Calculated properties

compound & space group & theory & result \\
\hline
SrIn2O4 & Pnma, orthorhombic & r²SCAN+D4 & unit-cell volume 369.3 Å³; number of formula units Z 4 \\
Ba2InP2 & Cmc21, orthorhombic & DFT-PBEsol & cell volume V 614.7 Å³; number of atoms in the cell 20 \\
Ba3SiSe5 & Pnma, orthorhombic & r²SCAN+rVV10 & cell volume V 1088 Å³; number of formula units Z 4 \\
Ca5Pd & P-62m, hexagonal & DFT (r2SCAN) & cell volume 201.3 Å³; number of atoms in the cell 6; volume per atom 33.56 Å³ \\